First-principles data

ThNF (R-3m), holes | HSE06 with spin–orbit coupling | maximum power factor divided by relaxation time at room temperature: 18 ×10¹⁰ W/(m K² s) | maximum power factor divided by relaxation time at 600 K: 35 ×10¹⁰ W/(m K² s) | maximum power factor divided by relaxation time at 900 K: 51 ×10¹⁰ W/(m K² s)
HfCuGe (#139), n-type carriers | r2SCAN with spin–orbit coupling (remark: The undoped crystal's own electrons and holes change the coefficient by 10 μV/K or more up to 10²¹ per cm³ at 300 K, up to 10²¹ at 600 K and up to 10²¹ at 900 K, and the second set's often at heavier doping and lower temperature too. Those values, of which some even have their sign reversed, hang on the overlap, and on giving electrons and holes the same relaxation time. HSE06 gives these bands no gap) | maximum power factor divided by relaxation time at room temperature: 0.0019 ×10¹⁰ W/(m K² s)